{"compound": "CuAl2-type CrSb2", "method": "PBE", "crystal density [g cm⁻³]": 7.98, "decomposition energy (negative if stable) [meV atom⁻¹]": 155, "E_coh [eV atom⁻¹]": 3.01, "density of states at the Fermi level [per eV per atom]": 0.46, "observed": "CrSb2 (loellingite, Pnnm): density 7.24 g/cm³"}
{"compound": "NaAg2SI", "space_group": "Amm2, No. 38", "method": "r²SCAN+rVV10", "crystal density [g cm⁻³]": 5.53, "decomposition energy (negative if stable) [meV atom⁻¹]": 59, "E_coh [eV atom⁻¹]": 2.99}